AlB2N2P [Cm, no. 8] by DFT-LDA => conventional cell volume (12 atoms) 154.4 Å³
Sr2CaWO6 [I4/m] by r2SCAN+rVV10 => conventional cell volume 273.8 Å³, number of atoms in the cell 20
Cd2SSe [P3m1, no. 156] by MACE-MPA-0 (machine-learned potential) => conventional cell volume 113.0 Å³, number of atoms in the cell 4
Cu2HgSnS2Se2 [C2, no. 5] by GAM => conventional cell volume 402.2 Å³, number of atoms in the cell 16
Ga10P8SbAs [Pm, no. 6] by GFN1-xTB (tight binding) => conventional cell volume (20 atoms) 464.7 Å³
Te2Se [R3m, no. 160] by rev-vdW-DF2 => conventional cell volume (hexagonal axes) 275.7 Å³, number of formula units Z 3
RuPtCuAl [F-43m, no. 216] by GGA-PBEsol => conventional cell volume 210.8 Å³, number of atoms in the cell 16, volume per atom 13.18 Å³
BaSrSnGeN4 [I-4, no. 82] by B1WC => conventional cell volume 256.9 Å³, number of formula units Z 2, volume per atom 16.05 Å³
Cu4Hg2Ge2Te3S5 [Pm, no. 6] by PET-OMAD-S+D3(BJ) (machine-learned potential) => conventional cell volume 347.1 Å³, number of formula units Z 1, volume per atom 21.69 Å³
AlB2-type ScB2 by r²SCAN => conventional cell volume 30.15 Å³, number of atoms in the cell 3
MgSiPAs [Cc, no. 9] by r²SCAN => conventional cell volume 353.2 Å³, number of formula units Z 4
LuNiAl2 [Cmcm, no. 63] by MACE-MPA-0 (machine-learned potential) => conventional cell volume (16 atoms) 270.5 Å³
Mo4AlPt3 [Amm2, no. 38] by HSE03+SOC => conventional cell volume 239.6 Å³, number of formula units Z 2
Sc2Ag2C [R-3m, no. 166] by PET-OMat-S (machine-learned potential) => conventional cell volume (hexagonal axes, 15 atoms) 265.2 Å³, volume per atom 17.68 Å³
Nb2WMoTe8 [Pmm2] by rev-vdW-DF2 => conventional cell volume 309.5 Å³, number of formula units Z 1
InGaAl4Bi4P2 [Cm] by GGA-PBEsol => conventional cell volume (24 atoms) 682.0 Å³, volume per atom 28.42 Å³